Fe2MoO6 [No. 60] by DFT-r2SCAN -> magnetic moment per atom 0.0 Bohr magnetons per atom
Sb2OSeS [No. 12] by HSE06+D3 -> magnetic moment per atom 0.0 Bohr magnetons per atom
Nb3Mo2Mn [Cmmm] by DFT-r2SCAN -> magnetic moment per atom 0.0 Bohr magnetons per atom
SrIrO4 [C2/c] by DFT-r2SCAN -> magnetic moment per atom 0.0 Bohr magnetons per atom
Ba6In2O [No. 225] by DFT-r2SCAN -> magnetic moment per atom 0.1 Bohr magnetons per atom
K2TcBrCl5 [No. 107] by r2SCAN+rVV10 -> magnetic moment per atom 0.0 Bohr magnetons per atom
IrCo3Ni [No. 44], +2% biaxial strain in the (010) plane by DFT-r2SCAN -> magnetic moment per atom 0.0 Bohr magnetons per atom
CaAu2 [No. 74] by DFT-PBEsol -> magnetic moment per atom 0.0 Bohr magnetons per atom
CdMnSi [No. 129] by DFT (LDA) (remark: not the ground state) -> magnetic moment per atom 0.6 Bohr magnetons per atom
CoP3O9 [No. 2] by r2SCAN+U -> magnetic moment per atom 0.0 Bohr magnetons per atom
Ra2P2S6 [P31m] by r2SCAN+rVV10 -> magnetic moment per atom 0.0 Bohr magnetons per atom
Rb2Cu3PdF12 [R-3m] by r2SCAN+U -> magnetic moment per atom 0.0 Bohr magnetons per atom